Calculated properties

With r²SCAN, we obtain for La4MgPt in F-43m, no. 216 an elastic constant (C11) of 66.2 GPa, an elastic constant (C12) of 33.5 GPa and an elastic constant (C44) of 19.7 GPa.